Calculated properties

With r2SCAN meta-GGA, we obtain for the Mg-Al-Sn compound Mg17Al11Sn [Cm] a plasma frequency of 4.04 eV, a rms Fermi velocity of 6.57 ×10⁵ m/s, a resistivity times mean free path of 21.8 ×10⁻¹⁶ Ω m², a lowest plasma frequency of 4.01 eV, a highest plasma frequency of 4.07 eV and a resistivity times mean free path along best axis of 21.4 ×10⁻¹⁶ Ω m².
Calculations on the Pd-Pt-Au compound Pd7PtAu4 [P-1] with r2SCAN meta-GGA yield a plasma frequency of 3.87 eV, a rms Fermi velocity of 2.87 ×10⁵ m/s, a resistivity times mean free path of 12.1 ×10⁻¹⁶ Ω m², a lowest plasma frequency of 3.64 eV, a highest plasma frequency of 4.17 eV and a resistivity times mean free path along best axis of 11.0 ×10⁻¹⁶ Ω m².